Simulation summary

Ge1 La2 Zn3 in Pmm2, silver atom occupying a zinc lattice site (AgZn) (next to 2 Ge and 1 Zn), 1-in-12 replacement
functional: HSE06
density of states within about 0.4 eV of the Fermi level: 0.618 states/eV per atom

InBi in C2/m
functional: PBEsol
density of states within about 0.4 eV of the Fermi level: 0.433 states/eV per atom

C1 N4 Nb3 V2 in P3m1, neutral niobium on the vanadium site (Nb_{V}) (next to 3 C and 3 N), 40-atom supercell
functional: v2-sregTM
density of states within about 0.4 eV of the Fermi level: 0.380 states/eV per atom

Al8 Mn4 U1 in I4/mmm
functional: r²SCAN+SOC
remark: doubtful
density of states within about 0.4 eV of the Fermi level: 0.609 states/eV per atom
largest spin moment on one atom: 2.690 μB
largest orbital moment on one atom, in size: 1.137 μB

Cu1 O3 V1 in Im-3
functional: BEEF-vdW
density of states within about 0.4 eV of the Fermi level: 0.532 states/eV per atom

niobium(II) oxide in Pm-3m
functional: HSEsol
density of states within about 0.4 eV of the Fermi level: 0.264 states/eV per atom

Au2 Sn2 Sr3 in C2/m, neutral gold on the tin site (AuSn), 28-atom supercell
functional: r²SCAN+SOC
density of states within about 0.4 eV of the Fermi level: 0.462 states/eV per atom

Ir7 V1 in Fm-3m, neutral oxygen interstitial (O_{i}), 32-atom supercell
functional: PBEsol
density of states within about 0.4 eV of the Fermi level: 0.730 states/eV per atom

Ti5V3C2N2 in Cm, Si substituting for C (next to 3 Ti and 3 V), 1 in 4
functional: PBEsol
density of states within about 0.4 eV of the Fermi level: 0.658 states/eV per atom

Cr1 Hf1 N2 in I41/amd
functional: r²SCAN+rVV10
density of states within about 0.4 eV of the Fermi level: 0.266 states/eV per atom
spin polarisation near the Fermi level: 10.07 %
largest spin moment on one atom: 2.703 μB
orbital moment of the most magnetic element: -0.011 μB

delta′-niobium(III) nitride in P63/mmc
functional: r²SCAN+rVV10
density of states within about 0.4 eV of the Fermi level: 0.205 states/eV per atom

La5GaSe4 in I4/m, Br substituting for Se, 1 in 12
functional: PBEsol
density of states within about 0.4 eV of the Fermi level: 0.541 states/eV per atom